Simulation summary

Within r2SCAN+rVV10, melt-quenched amorphous 60Al2O3–40SrO (mol%) (remark: a learned potential made the glass) is found to have a harmonic c_V at 100 K of 0.236 J/(g K), a harmonic c_V at 150 K of 0.366 J/(g K), a harmonic c_V at 200 K of 0.475 J/(g K), a harmonic c_V at 250 K of 0.564 J/(g K), a harmonic c_V at room temperature of 0.633 J/(g K) and a harmonic c_V at 400 K of 0.729 J/(g K).

The 193Ir Mössbauer parameters of CaIrAl4 (space group Pmma, #51) was studied in r²SCAN, where its Ir isomer shift relative to Ir metal equals 0.87 mm/s.

Within Stillinger-Weber (force field), Zn4TeSSe2 (space group Pm) (Pm order with 46% unlike pairs) is found to have an energy relative to the Pm ordering with 62% unlike pairs of -5.671 meV/atom.

Within DFT-LDA, Pb2NbIrO6 (space group Fm-3m, #225) is found to have a heat of formation of -1.86 eV/atom.

Pt3GeSe5 (space group Pnma) was studied in r2SCAN+rVV10, where its volumetric mass density equals 9.62 g/cm^3, its decomposition energy (negative if stable) equals 61 meV/atom and its E_coh per atom equals 4.44 eV/atom.

The (121) surface of BeZnSn2As4 (space group I-4, #82) was studied in r2SCAN+rVV10, where its γ_surf equals 0.92 J/m².

Within r²SCAN, LaYAl6 (space group R3m, #160) is found to have a bare conduction-electron plasma energy E_p of 3.40 eV, a smallest principal value of unscreened ħω_p of 3.09 eV, a lowest plasmon energy of 14.01 eV, a localised surface plasmon Q factor (−ε_1/ε_2) for 633 nm light of 0.07, a solar absorptance at zero transmittance of 37 % and a daylight transmittance of a 10 nm film of 14 %.

Sc2VPd9 (space group P4/mmm, #123) was studied in r2SCAN + spin-orbit coupling, where its magnetocrystalline anisotropy coefficient equals -0.19 MJ/m³ and its E_MAE equals -0.22 meV per magnetic atom.

Within r2SCAN+rVV10, SrLaGaS4 (space group P21/m) is found to have an electron m* at 10° relative to [10−1] of 0.52 m_e, an electron effective mass along b of 0.65 m_e and a m_e* at 22° from the (100) plane normal of 0.73 m_e.

Within PET-OMAD-S (machine-learned potential), BaZnAgGe2 (space group I-4m2) is found to have a minimum optical phonon frequency ω_min at the Γ point (imaginary modes negative) of 30.66 cm^-1.

Within ensemble Monte Carlo (on r2SCAN's valleys corrected by HSE06), CdZn2Se3 (space group Cc, #9) is found to have an electron ⟨v⟩ over the first 50 nm travelled at F = 100 kV/cm of 3.59 10⁷ cm/s and an electron v_d (100 kV/cm) of 0.81 10⁷ cm/s.

SrPdBi2 (space group Cmcm, #63) was studied in r2SCAN+rVV10, where its width of the photon-energy range with hyperbolic dispersion equals 0.00 eV and its absorptive part ε_2 of the interband dielectric function averaged from 800 to 2500 nm equals 30.

Within r²SCAN, MgHfZrZn (space group P4mm, #99) is found to have a calculated SOC-corrected band gap of 0.00 eV.

Within HSE06 + spin-orbit coupling, holes in CuZnGaSe3 (space group Cm) is found to have a peak thermoelectric power factor per relaxation time at room temperature of 11 ×10¹⁰ W/(m K² s), a peak thermoelectric power factor per relaxation time at 600 K of 22 ×10¹⁰ W/(m K² s) and a peak thermoelectric power factor per relaxation time at 900 K of 33 ×10¹⁰ W/(m K² s).

Mg14ZnNiO16 (space group P4/mmm) was studied in r2SCAN+U, where its mean onsite force constant of the magnesium atoms equals 190 N/m, its mean onsite force constant of the zinc atoms equals 156 N/m, its mean onsite force constant of the nickel atoms equals 207 N/m and its mean onsite force constant of the oxygen atoms equals 197 N/m.

Cu2MgF6 (space group Pnnm, #58) was studied in r2SCAN+U, where its hull distance equals 46 meV/atom and its volumetric mass density equals 4.15 g/cm^3.

Ta3NbSb4O4 (space group P1, #1) was studied in optPBE-vdW, where its average volume per atom equals 18.4 Å3/atom.

LuCu6O8I (space group Fm-3m, #225) was studied in r²SCAN, where its electronic density of states at the Fermi level N(E_F) equals 0.22 per eV per atom.

Within PBE0, CsLiMgO2 (space group C2/m, #12) is found to have a calculated band-gap energy of 5.79 eV.

Within r²SCAN, Rh2GaAs (space group P21/c, #14) is found to have a calculated band-gap energy of 0.00 eV.

The (10-14) surface of α-sodium aluminate (space group R-3m, #166) was studied in r²SCAN, where its VBM depth below vacuum equals 5.40 eV.

Within GGA-PBEsol, Pb4Hf2Ti2SeO11 (space group P1, #1) (intermediate pair configuration) is found to have an E_int of the pair (< 0 for attraction) of -1.040 eV.

Within PET-OMat-S (machine-learned potential), zinc on the iron site (13-fold site) in ε-Fe5Al8 (1 out of 10) is found to have a ΔE_sub of 0.30 eV.

Within r2SCAN+rVV10, CsLiOsCl6 (space group P312, #149) is found to have a hull distance of 70 meV/atom, an E_coh per atom of 3.47 eV/atom, a volumetric mass density of 3.38 g/cm^3 and a ΔE_f with SOC of -1.379 eV/atom.